Computed values

Compound  Symmetry  Theory  Result
zinc-blende indium monophosphide  F$\bar{4}$3m  DFT (PBE)  unit cell volume 210.2 Å³; number of formula units Z 4; volume per atom 26.28 Å³
SrZn$_5$  F$\bar{4}$3m  r2SCAN meta-GGA  unit cell volume 447.4 Å³; number of atoms in the cell 24
dititanium carbide  P$\bar{3}$m1  HSE06 hybrid DFT  volume of the conventional unit cell 39.25 Å³; number of formula units Z 1; volume per atom 13.08 Å³
LiTeO$_3$F  C2/m  rVV10  unit cell volume 348.0 Å³; number of formula units Z 4; volume per atom 14.50 Å³
GdAgGe  P$\bar{6}$2m  HSE06 hybrid DFT  unit cell volume 191.5 Å³; number of formula units Z 3
PrCr$_2$B$_6$  Immm  r2SCAN meta-GGA  cell volume V 173.2 Å³; number of atoms in the cell 18
Sr3V2O8  R-3m  r²SCAN+rVV10  volume of the conventional unit cell (hexagonal axes) 540.5 Å³; number of formula units Z 3; volume per atom 13.86 Å³
SnGe$_3$O$_4$  Pm  rev-vdW-DF2  unit cell volume 134.0 Å³; number of atoms in the cell 8; volume per atom 16.75 Å³
CaBiS$_2$Br  C2/m  r²SCAN+rVV10  volume of the conventional unit cell (Z = 4) 538.3 Å³
Cs$_2$KEuCl$_6$  Fm$\bar{3}$m  r²SCAN+rVV10  unit cell volume 1392 Å³; number of formula units Z 4
Pd$_2$Ag$_2$Zn  I4/mmm  HSE06 hybrid DFT  volume of the unit cell 157.2 Å³; number of atoms in the cell 10; volume per atom 15.72 Å³
C15 CaRh$_2$  -  WC  cell volume V (Z = 8) 417.7 Å³